DFT results

BEEF-vdW run on YCaSe2F (100) [P4/nmm], 5.9 Å slab (remark: doubtful: the cell's symmetry or starting geometry may have kept it from a lower structure) finished: surface ionization potential (IP) = 4.92 eV
HSE06 hybrid DFT run on BiRb3O3 [P213] finished: theoretical minimum vertical gap between the valence and conduction bands = 4.39 eV, theoretical fundamental gap including spin–orbit effects = 4.28 eV
DFT-LDA run on PbZr [Cmcm] (remark: without LO-TO splitting) finished: highest-frequency Γ mode without LO–TO splitting = 191 1/cm
r2SCAN with spin–orbit coupling run on NbMn3Rh4 [P4/mmm] finished: magnetic anisotropy constant K = 0.38 MJ/m³, MCA energy = 0.093 meV per magnetic atom, μ₀H_a = 0.68 T, magnetic hardness parameter √(K/(μ₀M_s²)) = 0.49, upper limit of the energy product = 398 kJ/m³, total spin magnetisation (μ₀M_spin) = 1.42 T
r2SCAN+rVV10 run on Be(NO3)2·4H2O [I-42d] finished: elastic shear modulus = 9.4 GPa, Young's modulus = 25.2 GPa, Poisson ratio = 0.34, mass density = 1.70 g/cc, bulk modulus = 24.5 GPa, Ranganathan–Ostoja-Starzewski anisotropy index = 0.75 [experimental value: density = 1.59 g/cm³ (single crystal, measured density)]
r2SCAN+rVV10 run on CeKSiS4 [P21] finished: B/G ratio = 1.66, longitudinal wave speed cL = 3.83 km s⁻¹, transverse speed of sound = 2.21 km s⁻¹, mean sound speed = 2.46 km s⁻¹, TD = 250 K, lower limit of lattice thermal conductivity = 0.53 W/m·K
r2SCAN+rVV10 shifted to the HSE06 gap run on C5H10F2N2 [C2/c] finished: 589 nm refractive index along an indicatrix axis inclined at 36° to a = 1.54, refractive index nb at 589 nm = 1.57, refractive index (589 nm, 43° from c) = 1.57
HSE06 with spin–orbit coupling run on Pb2TeO5 [C2/c], electrons finished: thermoelectric power (TEP) at 900 K with doping of 1e+18 per cubic centimetre = -613 uV/K, thermoelectric power (TEP) at 900 K with doping of 1e+19 per cubic centimetre = -416 uV/K, thermoelectric power (TEP) at 900 K with doping of 1e+20 per cubic centimetre = -229 uV/K, thermoelectric power (TEP) at 900 K with doping of 1e+21 per cubic centimetre = -100 uV/K
HSE06 with spin–orbit coupling run on vacancy-ordered double perovskite HfCs2I6, conduction-band electrons finished: thermoelectric power (TEP) at 900 K with doping of 1e+18 per cubic centimetre = -755 uV/K, thermoelectric power (TEP) at 900 K with doping of 1e+19 per cubic centimetre = -557 uV/K, thermoelectric power (TEP) at 900 K with doping of 1e+20 per cubic centimetre = -358 uV/K, thermoelectric power (TEP) at 900 K with doping of 1e+21 per cubic centimetre = -157 uV/K
r2SCAN meta-GGA run on RuTmGe [Pnma] finished: a-axis plasma energy = 2.3 eV, plasma energy ħω_p in the b direction = 3.9 eV, c-axis plasma frequency = 3.2 eV
r2SCAN meta-GGA run on spinel MoNa2O4 finished: energy above the convex hull = 0.0 meV per atom, cohesive energy (E_coh) = 4.97 eV/atom, mass density = 3.67 g/cc [experimental value: density = 3.5 g/cm³]
r2SCAN meta-GGA run on BiMgAlS4 [P4/nnc] finished: clamped-ion permittivity ε∞ computed with the r2SCAN functional = 7.00